Simulation summary

C$_{14}$H$_{12}$CdN$_{4}$O$_{5}$S$_{2}$ (C2/c) / r2SCAN+rVV10 / first-neighbor distance r(O–H): 0.97 Å / first-neighbor distance r(C–H): 1.08 Å / first-neighbor distance r(C–N): 1.17 Å / first-neighbor distance r(C–O): 1.24 Å / closest C–C contact distance: 1.38 Å / first-neighbor distance r(C–S): 1.63 Å
K$_{2}$LiAlCl$_{6}$ (Fm$\bar{3}$m) / r²SCAN / first-neighbor distance r(Al–Cl): 2.33 Å / first-neighbor distance r(Li–Cl): 2.55 Å / first-neighbor distance r(K–Cl): 3.45 Å
Ca$_{4}$P$_{2}$Te (Fd$\bar{3}$m) / r2SCAN+rVV10 / first-neighbor distance r(Ca–P): 2.86 Å / first-neighbor distance r(Ca–Te): 3.06 Å
K2Li2NpTe4 (C2/m) / r2SCAN+rVV10 / first-neighbor distance r(Li–Te): 2.74 Å / first-neighbor distance r(Np–Te): 3.06 Å / first-neighbor distance r(K–Te): 3.56 Å
IrCuSn$_{4}$ (I4$_{1}$/amd) / r²SCAN / first-neighbor distance r(Cu–Sn): 2.76 Å / first-neighbor distance r(Ir–Sn): 2.77 Å
FeCr$_{2}$O$_{8}$(NO$_{2}$) (C2/m) / r2SCAN+U+rVV10 / first-neighbor distance r(N–O): 1.12 Å / first-neighbor distance r(Cr–O): 1.59 Å / first-neighbor distance r(Fe–O): 2.00 Å
Ti$_{10}$CoAs$_{5}$ (I422) / r²SCAN / first-neighbor distance r(Co–As): 2.52 Å / closest Ti–Ti contact distance: 2.52 Å / first-neighbor distance r(Ti–As): 2.58 Å / first-neighbor distance r(Ti–Co): 2.59 Å
Mg$_{6}$Ni$_{5}$Cu (Cmmm) / r²SCAN / first-neighbor distance r(Mg–Ni): 2.60 Å / first-neighbor distance r(Mg–Cu): 2.64 Å
Y$_{4}$Al$_{4}$O$_{11}$ (P1) / r²SCAN / first-neighbor distance r(Al–O): 1.88 Å / first-neighbor distance r(Y–O): 2.25 Å
VOF$_{3}$ (Pna2$_{1}$) / r2SCAN+rVV10 / first-neighbor distance r(V–O): 1.57 Å / first-neighbor distance r(V–F): 1.73 Å
Tl2Ag2GeTe4 (Fmm2) / r2SCAN+rVV10 / first-neighbor distance r(Ge–Te): 2.61 Å / first-neighbor distance r(Ag–Te): 2.75 Å / first-neighbor distance r(Tl–Ag): 3.44 Å